First-principles data

## corundum-type In<sub>2</sub>O<sub>3</sub>, electrons
HSE06 with spin–orbit coupling results
S at carrier concentration 1e+18 cm⁻³ and T = 900 K: -436 μV K⁻¹
S at carrier concentration 1e+19 cm⁻³ and T = 900 K: -243 μV K⁻¹
S at carrier concentration 1e+20 cm⁻³ and T = 900 K: -88 μV K⁻¹

## tetragonal Co<sub>2</sub>NiPd in P4/nmm
r2SCAN meta-GGA results
real part of the relative permittivity at 633 nm: -14
Im(ε) at 633 nm: 23

## tetragonal O<sub>3</sub>SrTi in I4/mcm, interstitial Hf diffusion, tetragonal, 3+ charge state, unpaired electrons: 1
HSE06 hybrid DFT results
three-dimensional migration energy: 2.76 eV

## strontium-intercalated graphite (C<sub>6</sub>Sr), (0001) facet, outermost layer a half-occupied layer of Sr, subsurface 6 C
r2SCAN meta-GGA results
mean of the two principal surface stresses (tension positive): 1.7 N/m

## tetragonal Cu<sub>5</sub>ScY<sub>4</sub> in P4/mmm
r2SCAN meta-GGA results
ρλ figure of merit along the worst transport axis: 19.1 ×10⁻¹⁶ Ω m²

## tetragonal N<sub>4</sub>O<sub>2</sub>Sr<sub>3</sub>Ta<sub>2</sub> in I4/mmm
r2SCAN meta-GGA results
formation energy from the elements: -1.86 eV/atom

## NiAu2Zn in Fm-3m
r2SCAN meta-GGA results
mean atoms-in-molecules (AIM) basin volume for Ni: 11.1 Å³
mean atoms-in-molecules (AIM) basin volume for Au: 18.5 Å³
mean atoms-in-molecules (AIM) basin volume for Zn: 10.5 Å³

## orthorhombic CoSmC₂ in Amm2
r2SCAN meta-GGA results
electron–phonon coupling constant λ: 0.25
share of the total EPC constant due to the three lowest-frequency phonon branches: 23 %
superconducting transition temperature neglecting 4f magnetic moments: 0.00 K
T<sub>c</sub> (anisotropic gap, no 4f moments): 0.00 K
electronic specific heat coefficient γ including electron-phonon enhancement: 3.7 mJ/(K² mol of formula units)
spin-summed Fermi-level DOS: 0.32 per eV per atom

## monoclinic C<sub>10</sub>H<sub>16</sub>Cl<sub>2</sub>N<sub>4</sub> in C2/c
r²SCAN+rVV10 results
bulk modulus: 15 GPa

## Pd3In8Ga in Pm-3m
r2SCAN meta-GGA results
Pd 4d partial density of states at the Fermi level per eV per Pd atom: 0.15
In 5s partial density of states at the Fermi level per eV per In atom: 0.098
In 5p partial density of states at the Fermi level per eV per In atom: 0.31
Ga 4s partial density of states at the Fermi level per eV per Ga atom: 0.030
Ga 4p partial density of states at the Fermi level per eV per Ga atom: 0.29

## monoclinic AuPd<sub>4</sub>Sn (110) in C2/m, 10.7 Å thin film
r2SCAN meta-GGA results
γ<sub>surf</sub>: 1.49 J/m^2

## triclinic C<sub>6</sub>H<sub>17</sub>NO<sub>2</sub>P<sub>2</sub> in P-1
r²SCAN+rVV10 results
bandgap pressure coefficient α<sub>P</sub>: 117 meV/GPa
calculated V(dE_g/dV): -1.63 eV
calculated direct-gap volume deformation potential a<sub>V</sub>: -1.58 eV
bulk modulus B: 13.9 GPa

## Li3Zn2Sn4 in P63/mmc, holes
HSE06 with spin–orbit coupling results
S at carrier concentration 1e+21 cm⁻³ and T = 300 K: 10 μV K⁻¹

## tetragonal AuBa<sub>5</sub>In<sub>4</sub> in P4/mmm
r2SCAN meta-GGA results
D(E<sub>F</sub>): 0.68 per eV per atom

## orthorhombic GeLi<sub>2</sub>MgO<sub>4</sub> in Pmn2<sub>1</sub>
r2SCAN meta-GGA results
electron effective mass: 0.46 mₑ

## trigonal BSc<sub>2</sub> in P-3m1
r2SCAN meta-GGA results
density: 3.19 g cm⁻³
E<sub>hull</sub> (compound itself excluded from the hull): 45 meV per atom
cohesive energy (E<sub>coh</sub>): 5.16 eV/atom
N(E<sub>F</sub>): 0.76 per eV per atom